DFT results

monoclinic Dy₂O₃ [C2/m, #12], Mg_Dy, 4i, frac. coords. 0.47 0 0.19, growth conditions minimizing the defect's E_form
functional: r²SCAN with HSE06 band edges
midgap formation energy: -0.06 eV

BaGa₂Ge₂O₈ [P2₁/c, #14], Oᵢ, in the growth regime where the defect forms most readily
functional: r²SCAN with HSE06 band edges
midgap formation energy: 2.64 eV

Cd2GeSiAs4 [I-4], Al on Ge's site, in the growth that favours it most
functional: r²SCAN+rVV10 with HSE06 band edges
midgap formation energy: 0.14 eV

MgMoO₆Te [P2₁2₁2, #18], N_O, 4c site (0.23, 0.17, 0.21), most favorable growth conditions for this defect
functional: r²SCAN+rVV10 with HSE06 band edges
remark: further charges may be stable
midgap formation energy: 3.32 eV

O₄SrW [P4/nbm, #125], Cl_O, in the growth regime where the defect forms most readily
functional: r²SCAN with HSE06 band edges
remark: further charges may be stable
midgap formation energy: 1.19 eV

CuPt-ordered GaAs₀.₅P₀.₅, P_As, in the growth regime where the defect forms most readily
functional: r²SCAN with HSE06 band edges
midgap formation energy: 0.12 eV

huntite-type B₄Ga₃NdO₁₂, Ga_Nd, in the growth regime where the defect forms most readily
functional: r²SCAN with HSE06 band edges
remark: further charges may be stable
midgap formation energy: 1.38 eV

AsIn₃Se₆ [P1̄, #2], Se_In, 2i, frac. coords. 0.35 0.64 0.64, growth conditions minimizing the defect's E_form
functional: r²SCAN+rVV10 with HSE06 band edges
midgap formation energy: 1.03 eV

mullite-type Al₄Bi₂O₉, Hᵢ, in the growth regime where the defect forms most readily
functional: r²SCAN with HSE06 band edges
midgap formation energy: 0.74 eV

Pb2(BO3)Br [P321], F on O's site, in the growth that favours it most
functional: r²SCAN with HSE06 band edges
remark: further charges may be stable
midgap formation energy: 0.89 eV

BaAl2Ge2O8 [C2/c], Ga on Ge's site, site 8f at 0.14 0.07 0.89, in the growth that favours it most
functional: r²SCAN with HSE06 band edges
midgap formation energy: 1.01 eV

ordered Mg₀.₂₅Zn₀.₇₅O [Pmn2₁, #31], Mgᵢ, in the growth regime where the defect forms most readily
functional: r²SCAN with HSE06 band edges
remark: further charges may be stable
midgap formation energy: 1.12 eV